Simulation summary

We ran DFT-r2SCAN on WO(P2O7) (Pnma, no. 62) and found that its convex hull distance ΔE_hull is 23 meV/atom, its cohesive energy per atom is 5.65 eV/atom, its crystallographic density Dx is 4.00 g/cm^3 and its ΔEf with SOC is -2.234 eV/atom.
In experiments on Tl2HgGeSe4 (I-42m), the density is 7.716 g/cm³ (tetragonal, calculated from X-ray cell). When Tl2HgGeSe4 (I-42m, no. 121) is calculated with r²SCAN+rVV10, the convex hull distance ΔE_hull is 0.0 meV/atom, the cohesive energy per atom is 2.94 eV/atom, the crystallographic density Dx is 7.66 g/cm^3 and the ΔEf with SOC is -0.367 eV/atom.
We ran r²SCAN+rVV10 on AgVP2Se6 (P1) and found that its convex hull distance ΔE_hull is 0.0 meV/atom, its cohesive energy per atom is 3.52 eV/atom and its crystallographic density Dx is 4.92 g/cm^3.
When Ti2CoIrAs2 (Pm, no. 6) is calculated with DFT-r2SCAN, the convex hull distance ΔE_hull is 27 meV/atom, the cohesive energy per atom is 5.38 eV/atom, the crystallographic density Dx is 8.70 g/cm^3 and the ΔEf with SOC is -0.881 eV/atom.
When C7H6BrN3O (P-1, no. 2) is calculated with r²SCAN+rVV10, the convex hull distance ΔE_hull is 230 meV/atom, the cohesive energy per atom is 4.98 eV/atom and the crystallographic density Dx is 2.02 g/cm^3.
We ran DFT-r2SCAN on Ag2InGaS4 (I-4) and found that its convex hull distance ΔE_hull is 0.0 meV/atom, its cohesive energy per atom is 3.45 eV/atom and its crystallographic density Dx is 4.76 g/cm^3.
We ran r²SCAN+U on Na2CuHgF6 (P21/c, no. 14) and found that its convex hull distance ΔE_hull is 29 meV/atom, its crystallographic density Dx is 5.27 g/cm^3 and its ΔEf with SOC is -2.234 eV/atom.
We ran DFT-r2SCAN on SrGeOsO6 (C2, no. 5) and found that its convex hull distance ΔE_hull is 14 meV/atom, its cohesive energy per atom is 5.30 eV/atom, its crystallographic density Dx is 6.14 g/cm^3 and its ΔEf with SOC is -1.878 eV/atom.
When EuSc2Se4 (Pnma) is calculated with DFT-r2SCAN, the convex hull distance ΔE_hull is 0.0 meV/atom, the cohesive energy per atom is 5.00 eV/atom and the crystallographic density Dx is 5.44 g/cm^3.
When Ca3NCl3 (P21/m, no. 11) is calculated with DFT-r2SCAN, the convex hull distance ΔE_hull is 20 meV/atom, the cohesive energy per atom is 4.33 eV/atom and the crystallographic density Dx is 2.55 g/cm^3.
We ran r²SCAN+U on BaCaNiF7 (P21/c, no. 14) and found that its convex hull distance ΔE_hull is 58 meV/atom and its crystallographic density Dx is 4.38 g/cm^3.
We ran r²SCAN+U on Cs2NaCeBr6 double perovskite and found that its convex hull distance ΔE_hull is 2 meV/atom and its crystallographic density Dx is 3.92 g/cm^3.
We ran r²SCAN+U on CoIn2GeO6 (R3, no. 146) and found that its convex hull distance ΔE_hull is 40 meV/atom and its crystallographic density Dx is 6.81 g/cm^3.
We ran r²SCAN+rVV10 on C15H19ClO3 (P-1) and found that its convex hull distance ΔE_hull is 155 meV/atom, its cohesive energy per atom is 4.72 eV/atom and its crystallographic density Dx is 1.32 g/cm^3.
We ran r²SCAN+rVV10 on Li2CeCl6 (P-31c, no. 163) and found that its convex hull distance ΔE_hull is 19 meV/atom, its cohesive energy per atom is 3.92 eV/atom and its crystallographic density Dx is 2.83 g/cm^3.
When TlPaBr6 (C2/m, no. 12) is calculated with r²SCAN+rVV10, the convex hull distance ΔE_hull is 0.0 meV/atom, the cohesive energy per atom is 3.70 eV/atom, the crystallographic density Dx is 5.19 g/cm^3 and the ΔEf with SOC is -1.422 eV/atom.